Formula	Symmetry	Case	Functional	Result
Ti₅Zn₂Ga	I4/mmm, No. 139	-	r²SCAN	abs. cross section per particle volume (small sphere in water, 400–700 nm) 16 μm²/μm³; abs. cross section per particle volume (small sphere in water, 700–1350 nm) 5.0 μm²/μm³
Ir2CoNi	I-4m2	-	AM05	mean density of states in a window of roughly ±0.4 eV centred on EF 1.362 states/eV per atom
Fe₂Rh	P4/mmm, No. 123	-	r²SCAN	magnetization M 2.3 μ_B/atom
Ni₂Zn₃	R3̄m, No. 166	-	r²SCAN	mean Bader atomic volume of nickel 12.4 Å³; mean Bader atomic volume of zinc 11.8 Å³
SmPdGa	Pnma, No. 62	-	r²SCAN	imaginary part of the interband dielectric function at 0.5 eV 85; imaginary part of the interband dielectric function at 0.75 eV 62; imaginary part of the interband dielectric function at 1 eV 45; imaginary part of the interband dielectric function at 1.25 eV 33; imaginary part of the interband dielectric function at 1.5 eV 20; imaginary part of the interband dielectric function at 2 eV 14
LiHgPO₄	I4̄, No. 82	-	r²SCAN	energy above hull (E_hull) 23 meV per atom; E_coh 4.32 eV/atom; calculated density 5.29 g/cm³; E_form (SOC) -1.913 eV/atom
B3 BeSe	-	-	r2SCAN+rVV10	shear modulus 57 GPa; elastic modulus (E) 139 GPa
BaPdPtAl	R3m, No. 160	-	r²SCAN	3p-projected electron count per Al site in the occupied bands 2.2; barycentre of the filled part of the Al 3p band referenced to the Fermi energy -3.15 eV
LiNbFeGa	F4̄3m, No. 216	double counting: fixed, bands: r2scan, kelvin: 600	r2SCAN+DMFT at 600 K with a fixed double counting	magnetic-ion contribution to the states at the poorer edge of the DMFT gap (0 if there is no gap or a wide band sets it) 0.00 %
YMgInS₄	Imma, No. 74	H interstitial, in the growth that favours it most	r2SCAN with HSE06 band edges	energy of formation for net charge +1 with the electron chemical potential at the VBM -0.42 eV; energy of formation for net charge 0 with the electron chemical potential at the VBM 1.28 eV
CaZnAsF	P4/nmm	-	r²SCAN	closest Ca–F contact distance 2.35 Å; closest Zn–As contact distance 2.54 Å
C₁₂H₁₀CoKN₁₀	C2/c, No. 15	-	r2SCAN+rVV10	effective electron mass in the b direction 16 m_e; electron effective mass at 16° from the normal to the ab plane 28 m_e; effective electron mass at 16° to the a direction 39 m_e